{"compound": "LuCdGe", "space_group": "P6₃/mmc, No. 194", "system": "using the LuAuGe cell parameters", "method": "DFT (PBEsol)", "N(E) within ~0.2 eV of E_F [states/eV per atom]": 0.403, "directionally averaged bare plasma frequency [eV]": 4.548, "unscreened plasma energy in the basal plane [eV]": 4.090, "ħω_p,c [eV]": 5.346, "⟨ρλ⟩ (orientational average) [10⁻¹⁶ Ω m²]": 15.52, "bulk resistivity × MFP, basal plane [10⁻¹⁶ Ω m²]": 20.20}
{"compound": "rock-salt scandium monoselenide", "method": "DFT (PBE)", "N(E) within ~0.2 eV of E_F [states/eV per atom]": 0.631, "average electron speed at the Fermi level [10⁵ m/s]": 6.380}
{"compound": "AlB2-type scandium diboride", "space_group": "P6/mmm, No. 191", "system": "under 20 GPa pressure", "method": "DFT (LDA)", "N(E) within ~0.2 eV of E_F [states/eV per atom]": 0.289, "average electron speed at the Fermi level [10⁵ m/s]": 6.241}
{"compound": "SnSi3C", "space_group": "C2/m", "method": "DFT (PBEsol)", "remark": "doubtful", "N(E) within ~0.2 eV of E_F [states/eV per atom]": 0.321}
{"compound": "PtCu₂Al", "space_group": "Fm3̄m, No. 225", "method": "r2SCAN+rVV10", "N(E) within ~0.2 eV of E_F [states/eV per atom]": 0.302, "average electron speed at the Fermi level [10⁵ m/s]": 10.81}
{"compound": "WC-type molybdenum monocarbide", "system": "under 5 GPa pressure", "method": "DFT (r2SCAN)", "N(E) within ~0.2 eV of E_F [states/eV per atom]": 0.192, "average electron speed at the Fermi level [10⁵ m/s]": 5.919, "directionally averaged bare plasma frequency [eV]": 4.224, "unscreened plasma energy in the basal plane [eV]": 4.400, "ħω_p,c [eV]": 3.847, "⟨ρλ⟩ (orientational average) [10⁻¹⁶ Ω m²]": 17.06}
{"compound": "bcc barium", "system": "+2.4% [111] uniaxial strain", "method": "DFT (r2SCAN)", "N(E) within ~0.2 eV of E_F [states/eV per atom]": 1.258, "average electron speed at the Fermi level [10⁵ m/s]": 3.795, "directionally averaged bare plasma frequency [eV]": 2.819, "unscreened plasma energy in the basal plane [eV]": 2.772, "ħω_p,c [eV]": 2.910, "⟨ρλ⟩ (orientational average) [10⁻¹⁶ Ω m²]": 26.42}
{"compound": "ordered Zr₀.₂₅Hf₀.₇₅C", "space_group": "Pmmm, No. 47", "method": "DFT (PBEsol)", "N(E) within ~0.2 eV of E_F [states/eV per atom]": 0.144}
{"compound": "ordered Hf₀.₅Zr₀.₅C", "space_group": "P4/mmm, No. 123", "method": "DFT (r2SCAN)", "N(E) within ~0.2 eV of E_F [states/eV per atom]": 0.120, "directionally averaged bare plasma frequency [eV]": 3.297, "unscreened plasma energy in the basal plane [eV]": 3.266, "ħω_p,c [eV]": 3.359, "⟨ρλ⟩ (orientational average) [10⁻¹⁶ Ω m²]": 31.68, "bulk resistivity × MFP, basal plane [10⁻¹⁶ Ω m²]": 32.95}
{"compound": "AgAl", "space_group": "P3m1, No. 156", "method": "BLYP", "remark": "doubtful", "N(E) within ~0.2 eV of E_F [states/eV per atom]": 0.285, "average electron speed at the Fermi level [10⁵ m/s]": 8.904}
{"compound": "niobium diarsenide (110) surface", "space_group": "C2/m, No. 12", "system": "9.3 Å thick", "method": "DFT (PBE)", "N(E) within ~0.2 eV of E_F [states/eV per atom]": 0.441}
{"compound": "LiCu₂Al", "space_group": "Fm3̄m, No. 225", "method": "DFT (r2SCAN)", "N(E) within ~0.2 eV of E_F [states/eV per atom]": 0.263, "average electron speed at the Fermi level [10⁵ m/s]": 11.55}